DFT results

Pt6SnSb (P4/mmm) / r2SCAN / elastic stiffness constant C11 269 GPa / elastic stiffness constant C12 183 GPa / elastic stiffness constant C13 186 GPa / elastic stiffness constant C33 268 GPa / elastic stiffness constant C44 47.2 GPa / elastic stiffness constant C66 44.7 GPa
AgMgP2O7 (C2) / r2SCAN / elastic stiffness constant C46 16.2 GPa